DFT results

Q: What does r²SCAN give for a disordered solid solution of Ru0.375Ta2.625N5 (Cmcm, no. 63)?
A: The mean absolute spin magnetic moment within Ru atomic spheres is 0.63 Bohr magnetons.

Q: What does r²SCAN+U give for a disordered solid solution of Ti0.5V0.5O2 (C2/m, no. 12)?
A: The mean absolute spin magnetic moment within V atomic spheres is 0.76 Bohr magnetons.

Task: estimate the r²SCAN+rVV10 result for a disordered solid solution of Fe0.375Cd0.625Se (P6_3mc, no. 186).
Answer: mean absolute spin magnetic moment within Fe atomic spheres 3.33 Bohr magnetons